First-principles data

r2SCAN+rVV10 gives monoclinic LiHgSnI<sub>3</sub> in P2<sub>1</sub>/m a band centre from the valence band top (filled shells, I 5p) of -2.36 eV.
GGA-PBEsol predicts that Mn substituting for In in GdInO3 in P63cm (1 in 6) has a calculated widest gap near the Fermi level of 0.955 eV and a calculated gap between filled and empty levels of 0.955 eV.
r²SCAN gives rhombohedral Mo<sub>3</sub>S<sub>3</sub>Br in R-3 an energy of formation of -0.81 eV per atom.
r²SCAN gives NiZn8Ga2 in C2/m a quadrupole coupling size (Ga) of 9.16 MHz and a highest NQR line (Ga) of 4.58 MHz.
PET-OMat-S (machine-learned potential) gives LaTl2BiSe4 in P2/m a bulk modulus of 35 GPa.
r²SCAN predicts that hexagonal Hf<sub>6</sub>FeZn<sub>2</sub> in P-62m has a largest spin moment within a sphere of 1.42 μB.
r2SCAN with HSE06 band edges predicts that O at the Sb position in half-Heusler yttrium platinum antimonide (growth conditions giving the lowest defect formation energy) has a formation energy with Fermi level at valence band top (charge +1) of 4.49 eV, a formation energy with Fermi level at valence band top (charge 0) of 4.09 eV, a formation energy with Fermi level at valence band top (charge -1) of 4.32 eV, a formation energy with Fermi level at valence band top (charge -2) of 5.17 eV and a formation energy with Fermi level at valence band top (charge -3) of 6.27 eV.
r2SCAN+rVV10 with HSE06 band edges gives I41/a BaMoO4(001) on P-4m2 Si3Ge(110) [diamond structure (100)] a valence offset (film less substrate) of -4.30 eV and a conduction offset (film less substrate) of 0.40 eV.
r²SCAN predicts that hexagonal Y<sub>5</sub>Ge<sub>3</sub> in P6<sub>3</sub>/mcm (remark: the magnetic order is undecided) has a largest atomic moment of 0.03 μB, a magnetisation of 0.01 T, a size of the spin polarisation at Fermi level of 2 % and a lead of parallel spins over the best other order of 0.0 meV per magnetic atom.
r2SCAN+rVV10 predicts that MnTaS4 in Pmn21 has a net moment of 0.50 μB per atom.
r2SCAN+U gives Ni2PdO4 in Cmmm (at 600 K) a cubic forces at classical thermal displacements percent of harmonic of 20, a four phonon percent of heat carrying phonons scattering of 12 and a tunnelling percent of conductivity of 4.
r2SCAN+rVV10 with HSE06 band edges gives a missing W atom in hexagonal W<sub>7</sub>MoSe<sub>16</sub> in P-6m2 (lattice site 1a (0 0 0), growth environment most favourable for its incorporation) a formation energy with Fermi level at valence band top (charge +2) of 4.21 eV, a formation energy with Fermi level at valence band top (charge +1) of 3.49 eV, a formation energy with Fermi level at valence band top (charge 0) of 3.48 eV, a formation energy with Fermi level at valence band top (charge -1) of 3.97 eV, a formation energy with Fermi level at valence band top (charge -2) of 4.94 eV and a formation energy with Fermi level at valence band top (charge -3) of 6.42 eV.
r2SCAN+rVV10 predicts that amorphous In<sub>2</sub>O<sub>3</sub>-MgO-GeO<sub>2</sub> (43.3 mol% MgO and 7.5 mol% GeO<sub>2</sub>, balance In<sub>2</sub>O<sub>3</sub>) (remark: a learned potential made the glass; this method failed its lab check; its conductivities tend to be low) has a Allen-Feldman thermal conductivity (100 K) of 0.417 W/(m K), a Allen-Feldman thermal conductivity (150 K) of 0.562 W/(m K), a Allen-Feldman thermal conductivity (200 K) of 0.665 W/(m K), a Allen-Feldman thermal conductivity (250 K) of 0.735 W/(m K), a Allen-Feldman thermal conductivity (400 K) of 0.841 W/(m K) and a Allen-Feldman thermal conductivity (500 K) of 0.872 W/(m K).
r²SCAN predicts that orthorhombic Ba<sub>2</sub>PtO<sub>3</sub> in Immm has an elastic constant (C44) of 42.2 GPa, an elastic constant (C55) of 35.5 GPa and an elastic constant (C66) of 40.6 GPa.
r²SCAN gives CaAg8Ga4 in I4/mmm an interband ε2 (3 eV) of 7.2 and an interband ε2 (5 eV) of 4.4.
r2SCAN with HSE06 band edges gives Nb at the Ti position in monoclinic Sr<sub>5</sub>Ti<sub>2</sub>N<sub>6</sub> in C2/c (remark: further charges may be stable) a zero phonon line (hole capture at charge 0) of 1.87 eV, a relaxation energy (hole capture at charge 0) of 0.48 eV, a mean phonon energy (hole capture at charge 0) of 68 meV, a lower bound on the Huang Rhys factor (hole capture at charge 0) of 7.2 and an emission peak if radiative (hole capture at charge 0) of 1.38 eV.
HSE06 gives Cs2PbI4 in C2/m a lowest optical phonon at the zone centre (negative if imaginary) of 28.49 cm⁻¹.
PBE0 gives monoclinic Cd<sub>2</sub>Zr<sub>3</sub>O<sub>8</sub> in C2/m a lowest optical phonon at the zone centre (negative if imaginary) of 90.79 cm⁻¹.
r2SCAN+rVV10 gives HgSnS in Cmcm a bulk modulus of 27 GPa.
MACE-MPA-0 (machine-learned potential) predicts that triclinic Zn<sub>2</sub>Cd<sub>3</sub>Hg<sub>3</sub>Se<sub>2</sub>Te<sub>6</sub> in P1 has a lowest optical phonon at the zone centre (negative if imaginary) of 20.74 cm⁻¹.
AM05 gives NiPd3Si8 in Pm-3m (remark: doubtful) a density of states within about 0.4 eV of the Fermi level of 0.317 states/eV per atom.
r²SCAN gives cubic YScZnGa in F-43m a colour CIELAB (L*) of 79, a colour CIELAB (a*) of 0.00, a colour CIELAB (b*) of 4 and a colour CIELAB (C*) of 4.
r²SCAN predicts that CrMn6B2 in Immm has a calculated band gap of 0.00 eV.
GGA-PBEsol gives trigonal Ga<sub>2</sub>InPAs<sub>2</sub> in P3m1 a volume of 23.6 Å³ per atom.